Computed values

formula & space group & theory & result \\
\hline
AlF$_5$Sn & Immm, no. 71 & SevenNet-l3i5 (machine-learned potential) & unit cell volume (Z = 2) 213.6 Å³ \\
GeHf$_2$N & P6$_3$/mmc, no. 194 & SevenNet-l3i5 (machine-learned potential) & unit cell volume (8 atoms) 121.3 Å³; volume per atom 15.16 Å³ \\